r²SCAN gives HfSnW2O10 in Cm an average distance from the Sn site to its 5 nearest neighbors of 2.030 Å.